Calculated properties

Crystal & Space group & Method & Remark & Result \\
\hline
La3Ni2Ge2 & Immm, no. 71 & DFT-r2SCAN & - & volume of the unit cell (14 atoms) 331.9 Å³ \\
Na2UF6 & Immm & DFT-r2SCAN & - & volume of the unit cell 249.1 Å³; number of atoms in the cell 18 \\
HfAl3C3Si & R3m & DFT-HSE06 & - & volume of the unit cell (hexagonal axes, Z = 3) 293.7 Å³ \\
rhombohedral BiAlO3 & R3c & DFT-r2SCAN & - & volume of the unit cell (hexagonal axes, Z = 6) 333.8 Å³; volume per atom 11.13 Å³ \\
Al6Ge5 & R-3c, no. 167 & DFT-PBEsol & - & volume of the unit cell (hexagonal axes, 66 atoms) 1316 Å³; volume per atom 19.94 Å³ \\
SnGeScSb3Te8 & Pm & PET-OMat-S (machine-learned potential) & - & volume of the unit cell 453.0 Å³; number of formula units Z 1 \\
Li5Ge3Sb & Amm2, no. 38 & DFT-PBEsol & - & volume of the unit cell 308.3 Å³; number of atoms in the cell 18 \\
Cu2HfSe3 & P21/m & r2SCAN+D3(BJ) & - & volume of the unit cell 255.2 Å³; number of formula units Z 2 \\
TbVO4 & I41/amd & r2SCANh & - & volume of the unit cell (Z = 4) 320.2 Å³ \\
ZrNiGe & P-62m & r2SCAN+rVV10 & - & volume of the unit cell (9 atoms) 139.0 Å³ \\
Rh5NiIn6 & P2/m, no. 10 & r2SCAN+rVV10 & - & volume of the unit cell (12 atoms) 193.0 Å³ \\
CsKAgF5 & Pmmm, no. 47 & HSE12s & doubtful: it relaxed to a cell whose proportions differ from the given one's by over 8% & volume of the unit cell 166.7 Å³; number of formula units Z 1 \\
CsCoCl3 (cesium trichlorocobaltate(II)) & P6_3/mmc, no. 194 & MACE-MPA-0 (machine-learned potential) & - & volume of the unit cell (10 atoms) 283.9 Å³ \\
PdSe (palladium monoselenide) & P4_2/mbc, no. 135 & DFT-r2SCAN & - & volume of the unit cell 963.8 Å³; number of formula units Z 24; volume per atom 20.08 Å³ \\
ZnIrF7 & Imma, no. 74 & DFT-r2SCAN & - & volume of the unit cell (36 atoms) 544.3 Å³ \\
HgIn2Se4 (mercury indium selenide) & P-42m, no. 111 & DFT-PBEsol & - & volume of the unit cell (Z = 1) 198.0 Å³ \\
Tl4SeCl2 & I-42d & r2SCAN+rVV10 & - & volume of the unit cell 841.4 Å³; number of atoms in the cell 28; volume per atom 30.05 Å³ \\
SnGe & I-4m2, no. 119 & DFT-r2SCAN & - & volume of the unit cell 92.41 Å³; number of formula units Z 2 \\
Hf2Ta & P-3m1, no. 164 & DFT-PBE & - & volume of the unit cell (Z = 2) 126.8 Å³; volume per atom 21.14 Å³ \\
CaO (burnt lime) & P6_3/mmc, no. 194 & rigid-ion Morse (force field) & - & volume of the unit cell (Z = 2) 54.98 Å³ \\
YAlO3 (yttrium monoaluminate) & Imma, no. 74 & SCAN+rVV10 & - & volume of the unit cell 200.4 Å³; number of atoms in the cell 20 \\
Pb3HfSn2O9 & Cmmm, no. 65 & MACE-MPA-0 (machine-learned potential) & - & volume of the unit cell (Z = 2) 423.8 Å³ \\
LiGdSn & P63mc & PBE+U & - & volume of the unit cell (24 atoms) 574.6 Å³; volume per atom 23.94 Å³ \\
Y4Co3Ge8 & Pmm2, no. 25 & DFT-r2SCAN & - & volume of the unit cell 273.9 Å³; number of formula units Z 1; volume per atom 18.26 Å³ \\
AlTi15O32 & Cmmm, no. 65 & r2SCAN+U & - & volume of the unit cell (Z = 2) 995.5 Å³ \\
PdP2O6 & I4122 & DFT-PBE & - & volume of the unit cell 1035 Å³; number of atoms in the cell 36; volume per atom 28.76 Å³ \\
Cs2TiMo3O12 & C2, no. 5 & DFT-r2SCAN & - & volume of the unit cell 714.6 Å³; number of formula units Z 2 \\
ordered In0.5Ga1.5NAs & P3m1, no. 156 & DFT-PBEsol & - & volume of the unit cell 140.8 Å³; number of atoms in the cell 8 \\
BiMnO3 (bismuth manganese trioxide) & P2_1/c, no. 14 & r2SCAN+U & - & volume of the unit cell 491.2 Å³; number of formula units Z 8 \\
Si6GeC5 & Cm, no. 8 & DFT-PBEsol & - & volume of the unit cell 291.8 Å³; number of formula units Z 2; volume per atom 12.16 Å³ \\
(H3O)YF4 & Cc, no. 9 & DFT-PBE & - & volume of the unit cell 379.8 Å³; number of formula units Z 4 \\
hcp elemental magnesium & P6_3/mmc, no. 194 & PET-OMAD-S (machine-learned potential) & - & volume of the unit cell (2 atoms) 44.82 Å³; volume per atom 22.41 Å³ \\